Q: What does r²SCAN give for ThCu2Al3 (P6/mmm)?
A: The unit cell volume (6 atoms) is 102.8 Å³.

Q: What does r²SCAN give for cubic Pd7Pb (Fm-3m)?
A: The conventional cell volume is 507.3 Å³ and the number of formula units Z is 4.

Task: estimate the LDA result for SrMgPCl (P3m1).
Answer: unit cell volume 101.0 Å³ and number of atoms in the cell 4

Task: estimate the PBEsol result for rhombohedral Zr2Ti3N5 (R-3m).
Answer: cell volume V (hexagonal axes) 309.4 Å³ and number of formula units Z 3

Q: What does r²SCAN give for orthorhombic sodium triselenide (Na2Se3) (Pnma)?
A: The cell volume V is 495.4 Å³ and the number of formula units Z is 4.

Q: What does r²SCAN give for trigonal MoWNi (P3m1)?
A: The unit cell volume (Z = 1) is 42.98 Å³ and the volume per atom is 14.33 Å³.

Q: What does PET-OMAD-S (machine-learned potential) give for orthorhombic Al4In4Sb7As (Fmm2)?
A: The unit-cell volume is 1972 Å³ and the number of formula units Z is 4.

Q: What does r²SCAN give for tetragonal Li3MgTl4 (P-4m2)?
A: The unit cell volume is 183.8 Å³ and the number of atoms in the cell is 8.

Q: What does rev-vdW-DF2 give for hexagonal Ta2MoS4Se2 (P-6m2)?
A: The unit-cell volume (Z = 1) is 181.9 Å³ and the volume per atom is 20.21 Å³.

Task: estimate the PBE result for orthorhombic YGa3N4 (Cmmm).
Answer: unit cell volume (Z = 2) 178.0 Å³

Task: estimate the PBEsol result for orthorhombic perovskite strontium hafnate (Pnma).
Answer: volume of the unit cell 268.3 Å³ and number of formula units Z 4

Task: estimate the SevenNet-l3i5 (machine-learned potential) result for NaLiNb2O6 (R3).
Answer: cell volume (hexagonal axes, 30 atoms) 376.4 Å³